Crystal & Symmetry & System & Functional & Result \\
\hline
melilite-type dibarium magnesium disilicate & - & point defect $\mathrm{N_{O}}$, crystallographic site 2c, frac. coords. [0, 0.5, 0.86] & r2SCAN with HSE06 band edges & transition level ε(+1/0) measured from the VBM 1.10 eV; donor ionization energy (+1/0) 5.17 eV; acceptor ionization energy (0/-1) 2.63 eV; transition level ε(0/-1) measured down from the CBM 3.64 eV \\
AlY$_3$O$_6$ & #36 & point defect $\mathrm{N_{O}}$, Wyckoff position 4a (0, 0.45, 0.71) & r2SCAN with HSE06 band edges & acceptor ionization energy (0/-1) 2.15 eV; transition level ε(0/-1) measured down from the CBM 3.93 eV \\